Simulation summary

- BaBi$_{2}$B$_{4}$O$_{10}$ (space group P2$_{1}$/c, #14): r²SCAN second-order elastic constant C$_{46}$ 0.7 GPa
- Ce$_{2}$ThO$_{6}$ (space group I4/mmm, #139): r²SCAN energy above hull (E$_{hull}$) 8 meV/atom, cohesive energy per atom 7.31 eV atom⁻¹, crystallographic density D$_{x}$ 8.12 g cm⁻³, ΔH$_{f}$ (incl. SOC) -3.872 eV atom⁻¹
- MoN (space group F-43m): HSE06 calculated bandgap 0.00 eV; vs experiment: MoN (phase not stated): band gap 0 eV (a metal, no gap)
- CuAgAl$_{2}$S$_{2}$Te$_{2}$ (space group P1, #1): vdW-DF-cx calculated bandgap 1.28 eV
- NiCu$_{3}$ (space group Cmmm, #65), (010) face, top layer 2 Cu, then NiCu: r²SCAN vacuum work function 4.60 eV
- In$_{4}$GaP$_{3}$Sb$_{2}$ (space group R3m, #160), at 2 GPa: PBEsol wavenumber of the lowest-lying optical phonon at the Brillouin zone centre (negative if imaginary) 24.69 1/cm
- Ba3Ti3O8 (space group P-1): r²SCAN+U second-order elastic constant C$_{45}$ 1.0 GPa, second-order elastic constant C$_{46}$ -1.3 GPa, second-order elastic constant C$_{56}$ -3.0 GPa
- Ti$_{2}$ZnGa$_{3}$ (space group Cmmm, #65): r²SCAN+DMFT at 600 K with a fixed double counting, paramagnetic DMFT-calculated electronic gap of the paramagnet 0.0 eV, mass renormalisation factor within DMFT 1.15, Sommerfeld constant per formula unit calculated within DMFT 6.2 mJ/(mol K²), DMFT instantaneous local magnetic moment 1.601 μB, DMFT persistent local moment 0.10 μB